Simulation summary

With r2SCAN+rVV10, we obtain for RbSbSe2 (P-1) a C45 of 0.8 GPa, a C46 of -0.4 GPa and a C56 of -0.4 GPa. Calculations on LiAg2Al (Fm-3m) with r²SCAN yield a C11 of 105 GPa, a C12 of 71.0 GPa and a C44 of 61.1 GPa. Calculations on SrCa2Ge4 (Immm) with r²SCAN yield a C11 of 102 GPa, a C12 of 30.0 GPa, a C13 of 26.0 GPa, a C22 of 94.4 GPa, a C23 of 21.0 GPa and a C33 of 87.0 GPa. With r²SCAN, we obtain for La3ONS2 (C2/m) a C11 of 123 GPa, a C12 of 44.3 GPa, a C13 of 38.5 GPa, a C22 of 143 GPa, a C23 of 59.0 GPa and a C33 of 120 GPa.